{"formula": "Cd3ZnSe4", "sg": "Amm2", "xc": "r2SCAN", "unit cell volume [Å³]": 435.6, "number of formula units Z": 2}
{"formula": "SnHf3O8", "sg": "Amm2", "xc": "r2SCAN", "unit cell volume [Å³]": 268.9, "number of formula units Z": 2}
{"formula": "CsGeB3O7", "sg": "Pna21", "xc": "MS2", "unit cell volume (Z = 4) [Å³]": 664.3}
{"formula": "In5P3As2", "sg": "C2", "xc": "SCAN+rVV10", "unit cell volume (20 atoms) [Å³]": 527.4}